{"compound": "orthorhombic Ge2C", "space_group": "C222_1", "method": "r²SCAN", "near-Fermi-level density of states (DOS, window half-width ≈ 0.4 eV) [states/eV per atom]": 0.055, "VRH shear modulus G [GPa]": 93.84, "E_VRH [GPa]": 220.5, "Poisson's ratio from the Hill-averaged bulk and shear moduli": 0.175, "isotropic aggregate VP [km/s]": 6.261, "transverse sound velocity vt of the polycrystalline aggregate [km/s]": 3.929}
{"compound": "orthorhombic Ti4BN2", "space_group": "Cmcm", "system": "N-site C (C_N), 1 in 12", "method": "HSE03", "near-Fermi-level density of states (DOS, window half-width ≈ 0.4 eV) [states/eV per atom]": 0.350}
{"compound": "tetragonal InAgPt6", "space_group": "P4/mmm", "system": "neutral In monovacancy (V_In), 32-atom cell", "method": "TM", "near-Fermi-level density of states (DOS, window half-width ≈ 0.4 eV) [states/eV per atom]": 0.845}
{"compound": "monoclinic NiCo3B4", "space_group": "Pm", "method": "optPBE-vdW", "near-Fermi-level density of states (DOS, window half-width ≈ 0.4 eV) [states/eV per atom]": 0.414, "mixing enthalpy with respect to Pnma CoB and Pnma NiB [meV/atom]": -3.978}